DFT results

With PBEsol+DMFT, we obtain for Nb8Co4SnSb3 in Cm (-3.6% biaxial strain in the (100) plane) a Sommerfeld constant of 41.41 mJ/(mol K²).